DFT results

| Compound | Symmetry | Case | Functional | Remark | Result |
|---|---|---|---|---|---|
| KBi2CuS4 | Cmc21 | K monovacancy (V_K), in the growth that favours it most | r2SCAN with HSE06 band edges | further charges may be stable | defect formation energy ΔH_D,q (q = 0, E_F = E_V) 1.22 eV; defect formation energy ΔH_D,q (q = -1, E_F = E_V) 1.42 eV |
| Ag3NbS4 | P-43m | N on S's site, in the growth that favours it most | r2SCAN+rVV10 with HSE06 band edges | further charges may be stable | defect formation energy ΔH_D,q (q = +1, E_F = E_V) 3.68 eV; defect formation energy ΔH_D,q (q = -1, E_F = E_V) 4.35 eV |